Computed values

[GGA-PBEsol] PbCd4Te5 (C2/m): unit cell volume = 561.7 Å³, number of atoms in the cell = 20, volume per atom = 28.09 Å³
[LDA] IrAg3 (Cmmm): unit cell volume (8 atoms) = 123.1 Å³, volume per atom = 15.39 Å³
[r²SCAN+rVV10] AgCuCdGeSe4 (I-4): conventional cell volume = 388.5 Å³, number of formula units Z = 2
[PET-OMat-S (machine-learned potential)] Ta3Mo3Si2C4 (P3m1): cell volume V (12 atoms) = 149.4 Å³
[MACE-MPA-0 (machine-learned potential)] orthorhombic Sr2Si (Pnma): unit cell volume (Z = 4) = 389.5 Å³
[r²SCAN+D3(BJ)] wurtzite InN: cell volume V (Z = 2) = 61.69 Å³, volume per atom = 15.42 Å³
[r²SCANh] KNd2CuS4 (Cmcm): conventional cell volume (32 atoms) = 790.4 Å³
[HSEsol] Rb2AgAuCl6 (I4/mmm): volume of the unit cell = 559.6 Å³, number of atoms in the cell = 20
[r²SCAN] Rb2WBr6 (I4/mmm): cell volume V (18 atoms) = 598.5 Å³, volume per atom = 33.25 Å³
[r²SCAN] TaNbCu3In3 (P4mm): unit-cell volume (Z = 1) = 136.9 Å³
[r²SCAN] rhombohedral GeTe: cell volume V (hexagonal axes) = 167.9 Å³, number of atoms in the cell = 6
[MACE-MPA-0 (machine-learned potential)] Mg2Zn3Te5 (I-4m2): unit cell volume = 634.7 Å³, number of formula units Z = 2
[r²SCAN] CaBi2RuO6 (C2): unit cell volume (Z = 2) = 279.8 Å³
[r²SCAN+rVV10] Sc3Se4 (C2/m): volume of the unit cell (Z = 8) = 1255 Å³
[r²SCAN+rVV10] TlYTe2 (R-3m): volume of the conventional unit cell (hexagonal axes) = 409.3 Å³, number of formula units Z = 3
[r²SCAN+rVV10] TaSe2Br2 (P-1): volume of the conventional unit cell (10 atoms) = 259.6 Å³, volume per atom = 25.96 Å³